Computed values

crystal & symmetry & method & remark & result & lab value \\
\hline
TiRhAl$_{5}$ & P4/mmm & r²SCAN & - & mass density 4.25 g/cm3; formation energy with respect to competing phases 23 meV per atom; atomization energy per atom 4.62 eV/atom; density of states at the Fermi level 0.36 per eV per atom & - \\
amorphous Ta$_{0.84}$Ba$_{0.16}$O$_{2.26}$ & - & r²SCAN+rVV10 & a learned potential made the glass & ρ 7.11 g/cm3 & - \\
RbK(OH)$_{2}$ & I4/m & r²SCAN+rVV10 & - & mass density 3.22 g/cm3; formation energy with respect to competing phases 23 meV per atom; atomization energy per atom 3.47 eV/atom & - \\
amorphous Si$_{0.3}$Ga$_{0.26}$Zn$_{0.25}$W$_{0.19}$O$_{1.81}$ & - & r²SCAN+rVV10 & a learned potential made the glass & ρ 4.49 g/cm3 & - \\
NaLaZn2O4 & P21/c & r²SCAN & - & mass density 5.80 g/cm3; formation energy with respect to competing phases 32 meV per atom; atomization energy per atom 4.65 eV/atom & - \\
Ni$_{3}$In & P6$_{3}$/mmc & r²SCAN & - & mass density 9.52 g/cm3; formation energy with respect to competing phases 51 meV per atom; density of states at the Fermi level 0.65 per eV per atom & - \\
beta-ThSi$_{2}$ & - & r²SCAN & - & mass density 7.81 g/cm3; formation energy with respect to competing phases -30 meV per atom; atomization energy per atom 5.72 eV/atom; density of states at the Fermi level 0.43 per eV per atom & density = 7.828 g/cm³ (hexagonal, X-ray) \\
Tl$_{2}$BaTe$_{2}$ & R-3m & optB86b-vdW & - & mass density 6.93 g/cm3; formation energy with respect to competing phases 19 meV per atom & - \\
LiNiVO$_{4}$ & Imma & r²SCAN+U & - & mass density 4.36 g/cm3; formation energy with respect to competing phases -8 meV per atom & LiNiVO4 (spinel, Fd-3m): density = 4.328 g/cm³ (X-ray density) \\
NiV$_{2}$O$_{5}$ & Cc & r²SCAN+U & - & mass density 4.95 g/cm3; formation energy with respect to competing phases 32 meV per atom & - \\
AlIr$_{2}$O$_{6}$ & P4$_{2}$/mnm & r²SCAN & - & mass density 9.33 g/cm3; atomization energy per atom 5.45 eV/atom; density of states at the Fermi level 0.351 per eV per atom & - \\
Ba$_{2}$Pt$_{4}$Sn$_{3}$Ge & P-4m2 & r²SCAN & - & mass density 10.5 g/cm3 & - \\